Calculated properties

r2SCAN predicts that Ca2NiRh3Sn4 (P-4m2) has a states at the Fermi level per eV per atom of its element (Ca 3d) of 0.42, a states at the Fermi level per eV per atom of its element (Ni 3d) of 0.94, a states at the Fermi level per eV per atom of its element (Rh 4d) of 0.75, a states at the Fermi level per eV per atom of its element (Sn 5s) of 0.061 and a states at the Fermi level per eV per atom of its element (Sn 5p) of 0.52.